First-principles data

r²SCAN gives Ce2AgO2Se2 [P-4m2] a magnetisation of 0.083 T and a spin polarisation at Fermi level of 100 %.

r²SCAN predicts that BaSrCa2In2 [P-3m1] has a magnetisation of 0.082 T and a spin polarisation at Fermi level of -39 %.

r2SCAN+U predicts that RbMoF6 [Immm] has a magnetisation of 0.056 T.

r2SCAN+U predicts that Mg2NiIrO6 [P21/c] has a magnetisation of 0.12 T.

r2SCAN+rVV10 predicts that RbYbInTe3 [Cmcm] has a magnetisation of 0.007 T and a spin polarisation at Fermi level of -84 %.

r2SCAN+rVV10 gives Li2Y2PaSe6 [C2/m] a magnetisation of 0.042 T.

r2SCAN+rVV10 gives Ag3Cl8 [C2/m] a magnetisation of 0.043 T and a spin polarisation at Fermi level of -86 %.

r2SCAN+rVV10 gives Na2NbI6 [R-3] a magnetisation of 0.035 T.

r²SCAN gives Gd2Ir2Cu [Immm] a magnetisation of 1.70 T and a spin polarisation at Fermi level of 33 %.

r²SCAN predicts that Pd6PtZn2 [P42/mnm] has a magnetisation of 0.058 T and a spin polarisation at Fermi level of -40 %.

r2SCAN+rVV10 predicts that TiTa2Se4S2 [P3m1] has a magnetisation of 0.088 T and a spin polarisation at Fermi level of -35 %.